Computed values

Q: What does AM05 give for mercury selenide (P4$_{2}$/mnm, no. 136)?
A: The unit cell volume is 247.4 Å³ and the number of atoms in the cell is 8.

Q: What does DFT-PBEsol give for Cd$_{2}$CaS$_{3}$ (Cmmm, no. 65)?
A: The unit cell volume (Z = 2) is 283.8 Å³.

Task: estimate the PET-OMat-S (machine-learned potential) result for Al$_{6}$Ag$_{2}$NiPt (Amm2, no. 38).
Answer: unit cell volume 307.7 Å³ and number of atoms in the cell 20

Q: What does HSE06+D3 give for Ga$_{4}$SeS$_{3}$ (P1, no. 1)?
A: The unit cell volume is 182.6 Å³ and the number of formula units Z is 1.

Task: estimate the PET-MAD-S 1.6 (machine-learned potential) result for AlPt$_{2}$ (Pnma, no. 62).
Answer: unit cell volume (12 atoms) 175.9 Å³

Task: estimate the DFT-r2SCAN result for Mg2TcO4 (Imm2).
Answer: unit cell volume (28 atoms) 304.6 Å³ and volume per atom 10.88 Å³

Q: What does DFT-HSE06 give for Hg$_{4}$PoTe$_{3}$ (Pm$\bar{3}$m, no. 221)?
A: The unit cell volume (8 atoms) is 228.8 Å³.

Q: What does vdW-DF-cx give for AlGaO$_{3}$ (I4/mcm, no. 140)?
A: The unit cell volume (Z = 4) is 190.5 Å³.

Task: estimate the DFT-PBEsol result for CuNi$_{2}$Rh$_{4}$Co (P4mm, no. 99).
Answer: unit cell volume (Z = 1) 97.34 Å³

Task: estimate the r²SCAN+rVV10 result for Au$_{4}$S (P2$_{1}$/c, no. 14).
Answer: unit cell volume (Z = 16) 1472 Å³

Task: estimate the DFT-PBEsol result for Li8Be4Sn3Ge (P-43m).
Answer: unit cell volume 221.9 Å³ and number of formula units Z 1

Q: What does optB88-vdW give for strontium hexaboride (Pm$\bar{3}$m, no. 221)?
A: The unit cell volume (7 atoms) is 73.25 Å³.

Task: estimate the optB86b-vdW result for terbium tetraboride (P4/mbm, no. 127).
Answer: unit cell volume 202.8 Å³ and number of formula units Z 4

Q: What does DFT-PBE give for Co$_{3}$YAs$_{3}$ (Ama2, no. 40)?
A: The unit cell volume (28 atoms) is 472.1 Å³.

Q: What does DFT-r2SCAN give for Ni$_{3}$Ti$_{5}$ (Im$\bar{3}$m, no. 229)?
A: The unit cell volume is 224.0 Å³, the number of atoms in the cell is 16 and the volume per atom is 14.00 Å³.

Task: estimate the PET-MAD-S 1.6 (machine-learned potential) result for Zn3As2 (Pn-3m).
Answer: unit cell volume 200.5 Å³, number of formula units Z 2 and volume per atom 20.05 Å³